Computed values

| formula | symmetry | system | functional | result |
|---|---|---|---|---|
| Cr3CuO8 | C2/m | at 600 kelvin | r2SCAN+U | percentage ratio of third-order to harmonic forces under classical thermal sampling 23; percentage contribution of four-phonon processes to the scattering of heat-carrying phonons 28; percentage contribution of tunneling to thermal conductivity 29 |
| Rh2CaO4 | Pnma | at 600 kelvin | DFT-r2SCAN | percentage ratio of third-order to harmonic forces under classical thermal sampling 19; percentage contribution of four-phonon processes to the scattering of heat-carrying phonons 25; percentage contribution of tunneling to thermal conductivity 10 |
| MgMn5Se6 | C2/m | at 300 K | DFT-r2SCAN | percentage ratio of third-order to harmonic forces under classical thermal sampling 24; percentage contribution of four-phonon processes to the scattering of heat-carrying phonons 18 |
| SrLiN | P4_2/mmc | at 300 kelvin | DFT-r2SCAN | percentage ratio of third-order to harmonic forces under classical thermal sampling 18; percentage contribution of four-phonon processes to the scattering of heat-carrying phonons 6; percentage contribution of tunneling to thermal conductivity 3 |